DFT results

Compound	Symmetry	Method	Volume of the conventional unit cell (Z = 3) [Å³]
triclinic Fe₂TlCsO₄	P1	r2SCAN+rVV10	455.0